V$_{3}$Ti$_{5}$ (space group P4/mmm)
functional: r2SCAN+SOC
cell volume (8 atoms): 125.5 Å³
volume per atom: 15.69 Å³

ZrTa$_{2}$N$_{3}$ (space group P-62m)
functional: GGA-PBE
volume of the conventional unit cell (Z = 1): 71.49 Å³

WPO5 (space group Pnma)
functional: PET-MAD-S 1.6 (machine-learned potential)
unit cell volume: 394.8 Å³
number of atoms in the cell: 28

GeSnO$_{3}$ (space group Pm-3m)
functional: GGA-PBEsol
volume of the conventional unit cell: 63.96 Å³
number of atoms in the cell: 5
volume per atom: 12.79 Å³

LiPt2S3 (space group R-3m)
functional: PET-OMAD-S (machine-learned potential)
volume of the unit cell (hexagonal axes, 36 atoms): 662.8 Å³

Sr$_{3}$GeO$_{5}$ (space group P4/ncc)
functional: r2SCAN0
unit-cell volume (36 atoms): 550.8 Å³

LaY5As5P (space group Cm)
functional: r²SCAN
unit-cell volume: 605.6 Å³
number of formula units Z: 2
volume per atom: 25.23 Å³

TaHfC$_{2}$ (space group P4/mmm)
functional: r²SCAN
unit cell volume (Z = 1): 46.86 Å³
volume per atom: 11.71 Å³

GaAlFe (space group Fdd2)
functional: SevenNet-0 (machine-learned potential)
unit-cell volume: 311.7 Å³
number of atoms in the cell: 24

Pd$_{3}$CaP (space group P4/nmm)
functional: r²SCAN
volume of the conventional unit cell: 176.1 Å³
number of atoms in the cell: 10
volume per atom: 17.61 Å³

FeNi (space group Pmma)
functional: EAM (force field)
volume of the unit cell (Z = 2): 45.67 Å³

Zr$_{2}$TiHfN (space group Pmmm)
functional: GGA-PBEsol
volume of the unit cell: 84.67 Å³
number of atoms in the cell: 5